Sn3SeTe2 (space group C2/m) by PET-MAD-S 1.6 (machine-learned potential) -> volume of the unit cell 370.2 Å³, number of atoms in the cell 12
TaIBr4 (space group C2/m) by r2SCAN+D4 -> volume of the unit cell (24 atoms) 825.1 Å³, volume per atom 34.38 Å³
Ru5Ir intermetallic (space group P-62m) by DFT (r2SCAN) -> volume of the unit cell (Z = 1) 81.61 Å³, volume per atom 13.60 Å³
scandium manganese cobalt carbide ScMnCoC2 (space group I-4m2) by DFT (r2SCAN) -> volume of the unit cell 102.9 Å³, number of atoms in the cell 10
PbPtF6 (space group R-3m) by DFT (r2SCAN) -> volume of the unit cell (hexagonal axes, 24 atoms) 326.9 Å³
palladium platinum antimonide PdPtSb2 (space group P-3m1) by r2SCAN+rVV10 -> volume of the unit cell (Z = 1) 82.08 Å³
NdBiO2Br2 (space group P4mm) by DFT (r2SCAN) -> volume of the unit cell 129.3 Å³, number of atoms in the cell 6
potassium bismuth fluoride KBiF4 (space group P4/mmm) by DFT (PBEsol) -> volume of the unit cell (Z = 1) 97.57 Å³
lithium tin carbide Li2Sn2C3 (space group R3m) by PBE+D3 -> volume of the unit cell (hexagonal axes, Z = 3) 300.3 Å³
Ru3AuAl4 intermetallic (space group P4/mmm) by DFT (r2SCAN) -> volume of the unit cell 110.8 Å³, number of atoms in the cell 8
open-framework Si (Si24) by DFT (LDA) -> volume of the unit cell (24 atoms) 505.3 Å³
cobalt nickel germanide CoNiGe2 (space group Pmc21) by DFT (PBE) -> volume of the unit cell (Z = 2) 108.0 Å³, volume per atom 13.50 Å³
copper indium tin telluride CuInSnTe4 (space group Imma) by DFT (r2SCAN) -> volume of the unit cell (28 atoms) 850.5 Å³
HfSn3O8 (space group Pmmm) by DFT (PBEsol) -> volume of the unit cell (12 atoms) 147.1 Å³, volume per atom 12.26 Å³
tungsten titanium oxide WTiO4 (space group Cm) by DFT (PBEsol) (remark: doubtful: the cell isn't fully relaxed) -> volume of the unit cell (Z = 4) 288.8 Å³, volume per atom 12.03 Å³
WPt2 (space group Immm) by DFT (PBEsol) -> volume of the unit cell 89.79 Å³, number of atoms in the cell 6
CsIF6 (space group R-3m) by DFT (r2SCAN) (remark: doubtful: two programs disagree under PBEsol) -> volume of the unit cell (hexagonal axes) 486.3 Å³, number of atoms in the cell 24
Ta3RuN4 (space group P-3m1) by DFT (PBEsol) -> volume of the unit cell (Z = 1) 83.16 Å³
HgSnAs2 (space group I-42d) by DFT (r2SCAN) -> volume of the unit cell 456.4 Å³, number of formula units Z 4
IrPd2Al3 intermetallic (space group P4/mmm) by DFT (r2SCAN) -> volume of the unit cell 83.64 Å³, number of atoms in the cell 6
MgPt2Cd intermetallic (space group I4/mmm) by r2SCAN+SOC -> volume of the unit cell 130.1 Å³, number of formula units Z 2, volume per atom 16.26 Å³
silver titanium tin sulfide Ag12Ti5SnS18 (space group C2221) by r2SCAN+rVV10 -> volume of the unit cell 2730 Å³, number of atoms in the cell 144
C15H16ClN3O4 (space group P-1) by r2SCAN+rVV10 -> volume of the unit cell 738.7 Å³, number of atoms in the cell 78
RuCu2Al intermetallic (space group F-43m) by DFT (PBE) -> volume of the unit cell 208.3 Å³, number of formula units Z 4